Calculated properties

HSE06 gives minrecordite (CaZn(CO3)2) a volume of the conventional unit cell (hexagonal axes, Z = 3) of 324.9 Å³ and a volume per atom of 10.83 Å³.
r²SCAN predicts that Hf5TeSe7 (Cm, No. 8) has a volume of the conventional unit cell (26 atoms) of 619.6 Å³.